* SrRh2SiGe in Cm: DFT-PBEsol cell volume 540.3 Å³, number of formula units Z 6
* HfNiGe in #11: DFT-PBEsol cell volume (Z = 6) 267.2 Å³
* Mn2N in #58: DFT (r2SCAN) cell volume 59.84 Å³, number of formula units Z 2
* K7Ca8Bi8MgCl48 in #1: DFT-PBEsol cell volume (72 atoms) 2241 Å³
* LuAl3O6 in #146: DFT-PBE cell volume (hexagonal axes, Z = 3) 292.6 Å³, volume per atom 9.752 Å³
* Mg2GeO2Se2 in #8: DFT-PBEsol cell volume 559.3 Å³, number of atoms in the cell 28
* TiAgF6 in #2: HISS cell volume (Z = 1) 127.9 Å³
* MnFePtNi in #99: PET-OMat-S (machine-learned potential) (remark: not the ground state) cell volume (Z = 1) 53.08 Å³, volume per atom 13.27 Å³